Computed values

RbMg2IO6 (P-31m) / DFT-PBE / E_f -1.57 eV per atom
Hf3ZrN4 (P-6m2) / DFT-PBEsol / bulk modulus B 276 GPa
ReSi2 (rhenium disilicide) (P4/mmm) / DFT (r2SCAN) / E_f -0.13 eV per atom [experiment: ReSi2 (phase not stated): formation enthalpy -69.2 kJ/mol (298 K)]
Zn2Ni3Co2Se7 (C2) / DFT (r2SCAN) / computed VBM–CBM gap 0.15 eV
MgZnSe2 (P-4m2) / DFT-PBE / static dielectric constant 9.0
beta-cristobalite silica (I-42d), -1.5% biaxial strain in the (001) plane / DFT (r2SCAN) / elastic strain energy 1.292 meV/atom / average in-plane normal stress (+ tensile, − compressive) -0.614 GPa
Ti2Ni (Fddd) / DFT-PBE / volumetric mass density 5.70 g cm⁻³ / E_hull (compound itself excluded from the hull) 30 meV/atom / cohesive energy 5.38 eV per atom / electronic DOS g(E_F) 1.42 per eV per atom
rocksalt germanium selenide / DFT (LDA) / shear modulus (VRH average) 48.13 GPa / polycrystalline Young's modulus (Hill) 117.0 GPa / C11 187.2 GPa / C12 9.12 GPa / C44 31.06 GPa / ν (Hill average) 0.215